LaZn2Ga2 in I4/mmm
functional: DFT-r2SCAN
shear modulus G: 52.9 GPa
elastic modulus (E): 130 GPa
ν: 0.23
theoretical density: 6.97 g/cc
modulus of hydrostatic compression: 80.2 GPa
universal anisotropy: 0.40

C9H9Br3N2O3 in #2
functional: r²SCAN+rVV10
enthalpy of formation: -0.26 eV/atom

metanatrolite (Al2Na2O10Si3) in #5
functional: DFT-r2SCAN
B/G: 1.36
longitudinal sound velocity: 5.69 km/s
transverse speed of sound: 3.46 km/s
mean acoustic wave velocity: 3.82 km/s
Debye temperature T_D: 491 K
theoretical minimum κ_L: 1.3 W m-1 K-1

amorphous As34Ge27Se39
functional: r²SCAN with HSE06's shift
remark: a learned potential made the glass
refractive index n at λ = 1550 nm: 3.306

intermetallic LiRhSn4 in #140
functional: DFT-r2SCAN
density of states at the Fermi level with spin-orbit coupling: 0.21 per eV per atom

Ba2FeHO14P4 in #1
functional: r²SCAN+U
E_above_hull: 0.0 meV atom⁻¹
theoretical density: 3.99 g/cc

bismuth iron oxide Bi4Fe2O9 in #5
functional: r²SCAN+rVV10
theoretical density: 7.71 g/cc
decomposition energy (negative if stable): 96 meV atom⁻¹
cohesive energy E_c: 4.43 eV/atom

HfSSe/WTeSe van der Waals heterostructure
functional: HSE06 with r²SCAN's spin-orbit shift
theoretical bandgap of the bottom layer: 1.493 eV
theoretical bandgap of the top layer: 1.411 eV

BaGa2O4 (barium gallate) in #173
functional: DFT-r2SCAN
square root of the c-axis mean-square displacement (MSD) of Ba at 298 K: 0.095 Å
square root of the mean-square displacement (MSD) of Ba along an axis normal to c at 298 K: 0.098 Å
square root of the c-axis mean-square displacement (MSD) of Ga at 298 K: 0.084 Å
square root of the mean-square displacement (MSD) of Ga along an axis normal to c at 298 K: 0.078 Å
square root of the c-axis mean-square displacement (MSD) of O at 298 K: 0.127 Å
square root of the mean-square displacement (MSD) of O along an axis normal to c at 298 K: 0.107 Å

GaSb(110) with a NbGe2 overlayer
functional: r²SCAN with HSE06 band edges
remark: this method failed a lab check: a barrier's change between two contacts on one III–V crystal; this method failed a lab check: a barrier's change between two nitrides or other such compounds on Si or Ge
n-type Schottky barrier: 0.410 eV
p-type Schottky barrier: 0.128 eV

SiNO glass (atomic ratio Si:N:O = 40:40:20), substitutional thallium impurity at the silicon site, average over sites
functional: DFT-HSE06
remark: this method missed its lab check in oxides; a learned potential made the glass; only 2 of 6 sites gave a value
ε_vert(-1→0) − E_VBM: 0.25 eV
vertical charge transition level below the CBM, charge -1 to 0: 4.38 eV

Mg2B2O5 in P-1
functional: DFT-r2SCAN
Mg root mean square displacement (1D RMSD) at 298 K: 0.073 Å
B root mean square displacement (1D RMSD) at 298 K: 0.069 Å
O root mean square displacement (1D RMSD) at 298 K: 0.078 Å

LuPd–Al2O3 interface
functional: DFT-r2SCAN
remark: a learned potential made the glass
Φ_m,vac (separated metal slab): 3.05 eV
unrelaxed work of separation: 2.87 J m-2

intermetallic PtCu4Ag in #2
functional: DFT-r2SCAN
ρλ figure of merit along the worst transport axis: 10.9 ×10⁻¹⁶ Ω m²

intermetallic VCuGa2 in #123, neutral gallium-on-vanadium antisite defect, 32-atom cell, μ_i = μ_i(pure element)
functional: PET-OMat-S (machine-learned potential)
ΔE_f: 1.91 eV

BrCl2I3Rb6 in #12
functional: r²SCAN+rVV10
main component V_zz of the EFG tensor at Br: -2.26 ×10²¹ V/m²
(V_xx − V_yy)/V_zz at the Br site: 0.03
modulus of the bromine nuclear quadrupole coupling e²Qq/h: 16.8 MHz
highest NQR transition frequency for Br: 8.42 MHz
main component V_zz of the EFG tensor at Cl: -0.70 ×10²¹ V/m²
(V_xx − V_yy)/V_zz at the Cl site: 0.04